DFT results

DFT (PBEsol) gives rhombohedral ordered Hg0.4Zn0.6S [R3m, No. 160] (-1% uniaxial deformation along [11-20]) (remark: without LO-TO splitting) an ω_max(Γ) of 336 cm^-1.

r2SCAN+D3(BJ)-ATM predicts that orthorhombic ZnBiI [Cmcm, No. 63] (-0.8% uniaxial deformation along [001]) has an atomic volume of 36.0 Å³/atom.